Simulation summary

[r2SCAN] ZnLaSr₂ (P4mm): shear elastic modulus = 14.0 GPa, modulus of elasticity = 34.4 GPa, Poisson ratio = 0.23, ρ = 4.01 g/cm3, bulk modulus under hydrostatic loading = 20.8 GPa, universal anisotropy factor A_U = 0.17
[r2SCAN+rVV10] PbBaO₃ (Pnma): shear elastic modulus = 32 GPa, modulus of elasticity = 84 GPa